DFT results

Crystal	Space group	Case	Functional	Largest Hf–ligand distance in the first coordination shell [Å]	out-of-plane strain ε⊥ for the (010) orientation [%]
HfAl2F8	C2/m	+2% (010) biaxial strain	hybrid DFT (HSE06)	2.005	-0.622